r²SCAN predicts that Ca5Au2Ga [I4/mcm] has an absorption of a small sphere in water (400 to 700 nm) of 44 μm²/μm³ and an absorption of a small sphere in water (700 to 1350 nm) of 5.8 μm²/μm³.

r2SCAN+SOC predicts that K2ScP2S7 [P-1] has a valence spin splitting of 0.00 meV, a valence spin splitting coefficient α of 0.00 eV Å, a conduction spin splitting of 0.00 meV and a conduction spin splitting coefficient α of 0.00 eV Å.